First-principles data

## Os2La3O10 (C2/m, #12)
r2SCAN meta-GGA results
electron effective mass: 13.00 mₑ

## PbZrO4 (I41/a)
r2SCAN meta-GGA results
average volume per atom: 12.2 Å³/atom

## La2N2S (C2/c, #15)
r2SCAN meta-GGA results
ΔHf: -1.79 eV/atom

## In0.622Al0.378Sb (F-43m, #216), randomly mixed alloy
r²SCAN+rVV10 results
average first-neighbour In–Sb interatomic distance: 2.81 Å
average first-neighbour Al–Sb interatomic distance: 2.68 Å

## V2TiGaO6 (R3, #146)
r²SCAN+U results
ratio of bulk modulus to shear modulus: 2.80
longitudinal speed of sound: 7.74 km s⁻¹
transverse acoustic velocity: 3.81 km s⁻¹
Debye-averaged speed of sound: 4.27 km s⁻¹
θD: 586 K
minimal lattice thermal conductivity (k_min): 1.8 W/m-K

## AlPtBiO6 (P-31c, #163)
r2SCAN meta-GGA results
interband ε2 at 3 eV: 1.9
interband ε2 at 5 eV: 5.8

## Fe2Cu2Sr3O5Se2 (I4/mmm, #139)
r2SCAN meta-GGA results
Cu 3d orbital occupancy per atom: 9.8
occupied Cu 3d band centre relative to the VBM: -2.10 eV
Fe 3d orbital occupancy per atom: 5.9
occupied Fe 3d band centre relative to the VBM: -5.26 eV
O 2p orbital occupancy per atom: 5.2
occupied O 2p band centre relative to the VBM: -4.20 eV

## Ga3Sr3Ge2SbO14 (P321, #150)
r2SCAN meta-GGA results
electron effective mass mn* (density of states): 0.39 mₑ
effective conduction band density of states (300 K): 6.1e+18 cm⁻³
CB1–CB2 separation: 2.62 eV
effective mass of holes: 7.4 mₑ
density-of-states mass md* for holes: 10 mₑ
effective density of states at the valence band edge at room temperature: 8.5e+20 cm⁻³